First-principles data

Within DFT-r2SCAN, Mg3PdZn2 in P4/mmm is found to have a V/N of 17 Å^3/atom.
In1 Ni1 Sn1 in F4̄3m was studied in DFT-r2SCAN, where its volume-specific absorption cross-section σ_abs/V of a small sphere in H₂O (400–700 nm) equals 13 μm²/μm³ and its volume-specific absorption cross-section σ_abs/V of a small sphere in H₂O (700–1350 nm) equals 8.1 μm²/μm³.